{"compound": "CsAg3Se2", "space_group": "No. 12", "method": "HSE06 with spin–orbit coupling", "largest principal value of the undoped σ/τ tensor at 600 K [×10¹⁸ per Ω m s]": 0.00071, "largest principal value of the undoped σ/τ tensor at 900 K [×10¹⁸ per Ω m s]": 0.024, "undoped conductivity-to-relaxation-time ratio in the second most conductive principal direction at 600 K [×10¹⁸ per Ω m s]": 0.00049, "undoped conductivity-to-relaxation-time ratio in the second most conductive principal direction at 900 K [×10¹⁸ per Ω m s]": 0.019, "undoped electrical conductivity over relaxation time along the third principal axis at 600 K [×10¹⁸ per Ω m s]": 0.00044, "undoped electrical conductivity over relaxation time along the third principal axis at 900 K [×10¹⁸ per Ω m s]": 0.016}